DFT results

monoclinic platinum palladium sulfide Pt$_{5}$PdS$_{12}$ in #12 | r2SCAN+D3(BJ) | volume of the conventional unit cell (36 atoms): 687.2 Å³
orthorhombic Sr-Co-Al compound SrCoAl$_{4}$ in #51 | revTPSS | volume of the conventional unit cell: 221.0 Å³ | number of formula units Z: 2 | volume per atom: 18.42 Å³
TiS2 in P63mc | r2SCAN+D3(BJ) | volume of the conventional unit cell (Z = 2): 116.2 Å³
hexagonal vanadium indium carbide V$_{2}$InC in #194 | BEEF-vdW | volume of the conventional unit cell (Z = 2): 108.3 Å³
orthorhombic copper aluminum telluride CuAlTe$_{2}$ in #31 | HSE06 hybrid DFT | volume of the conventional unit cell (Z = 2): 223.0 Å³ | volume per atom: 27.88 Å³
monoclinic Mo-Al compound Mo$_{5}$Al in #10 | HSEsol+SOC | volume of the conventional unit cell (Z = 1): 89.80 Å³ | volume per atom: 14.97 Å³
monoclinic strontium calcium lead bromide Sr$_{2}$CaPbBr$_{8}$ in #10 | r2SCAN+rVV10 | volume of the conventional unit cell: 426.7 Å³ | number of formula units Z: 1 | volume per atom: 35.56 Å³
HfSnPt2S8 in P2/m | vdW-DF3-opt1 | volume of the conventional unit cell (Z = 1): 241.8 Å³
orthorhombic manganese ruthenium arsenide MnRuAs$_{2}$ in #26 | r2SCAN meta-GGA | volume of the conventional unit cell (8 atoms): 124.9 Å³ | volume per atom: 15.61 Å³
rhombohedral lutetium gallium aluminum oxide Lu$_{2}$GaAlO$_{6}$ in #146 | DFT (PBEsol) | volume of the conventional unit cell (hexagonal axes): 333.4 Å³ | number of formula units Z: 3
RbNa(HNO3)6(NO3)2 in R3 | r2SCAN+D3 | volume of the conventional unit cell (hexagonal axes, 120 atoms): 1597 Å³
MgZrRhZn in F-43m | r2SCAN meta-GGA | volume of the conventional unit cell: 269.4 Å³ | number of atoms in the cell: 16
rhombohedral manganese oxide MnO in #160 | r2SCAN meta-GGA (remark: not the ground state) | volume of the conventional unit cell (hexagonal axes, 18 atoms): 244.8 Å³
Ti6AlSiC4 in P-6m2 | MACE-MPA-0 (machine-learned potential) | volume of the conventional unit cell (12 atoms): 148.2 Å³
MgGeO3 in Pbca | rigid-ion Morse (force field) | volume of the conventional unit cell: 963.3 Å³ | number of formula units Z: 16 | volume per atom: 12.04 Å³
4H-ZnS | Stillinger-Weber (force field) | volume of the conventional unit cell (8 atoms): 157.9 Å³
monoclinic ZnNiP$_{2}$O$_{7}$ in #14 | r2SCAN+U | volume of the conventional unit cell (44 atoms): 475.6 Å³
tetragonal hafnium zirconium titanium oxide HfZr$_{2}$TiO$_{8}$ in #82 | SevenNet-l3i5 (machine-learned potential) | volume of the conventional unit cell: 272.4 Å³ | number of formula units Z: 2
monoclinic ordered Bi$_{2}$Se$_{0.5}$Te$_{2.5}$ in #10 | r2SCAN+D4 | volume of the conventional unit cell (10 atoms): 343.2 Å³
PtZnO2 in R-3m | DFT (PBEsol) | volume of the conventional unit cell (hexagonal axes, 12 atoms): 135.4 Å³
CaNb2S6 in Pbcn | r2SCAN meta-GGA | volume of the conventional unit cell: 796.3 Å³ | number of atoms in the cell: 36
trigonal tin selenide SnSe in #156 | rVV10 (remark: doubtful: it relaxed to a cell whose proportions differ from the given one's by over 8%) | volume of the conventional unit cell: 62.43 Å³ | number of formula units Z: 1
Ta2WMo2C5 in P3m1 | DFT (PBEsol) | volume of the conventional unit cell (Z = 1): 106.2 Å³
cubic ordered FeCoSb$_{0.5}$As$_{0.5}$ in #216 | DFT (PBE) | volume of the conventional unit cell (96 atoms): 1427 Å³
tetragonal Co-Pt-Pd-Ni compound Co$_{2}$Pt$_{2}$PdNi in #99 | MACE-MPA-0 (machine-learned potential) | volume of the conventional unit cell (6 atoms): 80.61 Å³
cubic MoC | r2SCAN meta-GGA | volume of the conventional unit cell: 82.88 Å³ | number of formula units Z: 4
R8 Ge | r2SCAN meta-GGA | volume of the conventional unit cell (hexagonal axes, 24 atoms): 500.9 Å³
triclinic sodium silver vanadium fluoride Na$_{3}$Ag$_{2}$V$_{3}$F$_{22}$ in #2 | r2SCAN+U+rVV10 | volume of the conventional unit cell (Z = 1): 414.3 Å³ | volume per atom: 13.81 Å³
orthorhombic titanium nickel silicide Ti$_{3}$NiSi$_{4}$ in #26 | DFT (PBE) | volume of the conventional unit cell: 229.9 Å³ | number of formula units Z: 2
Ba2YBiO6 in R-3 | HSE06 hybrid DFT | volume of the conventional unit cell (hexagonal axes): 471.0 Å³ | number of atoms in the cell: 30
monoclinic Ag$_{7}$PbP$_{3}$S$_{12}$ in #14 | vdW-DF-cx | volume of the conventional unit cell: 1918 Å³ | number of atoms in the cell: 92 | volume per atom: 20.85 Å³
Zr3SSe3Te2 in P3m1 | r2SCAN+D3(BJ) | volume of the conventional unit cell (9 atoms): 241.1 Å³